| Compound | Symmetry | Theory | Remark | Magnetic moment [μB/formula unit] |
|---|---|---|---|---|
| Sr5FeMo4O15 | C2/m | r²SCAN | the magnetic order is undecided | 0.00 |
| Cu2AlCrO4 | P-3m1, trigonal | r2SCAN+U | - | 0.00 |